Crystal; Space group; Functional; Remark; Highest optical phonon frequency at Γ [cm^-1]
Cd2SeTe; P3m1; SG4; without LO-TO splitting; 188
Mo2Co3Cu; P-6m2; EAM (force field); without LO-TO splitting; 266
HfSn(PO4)2; C2/m; DFT-r2SCAN; "has imaginary modes; without LO-TO splitting"; 1189
AgBiOF2; Cmcm; DFT-r2SCAN; without LO-TO splitting; 477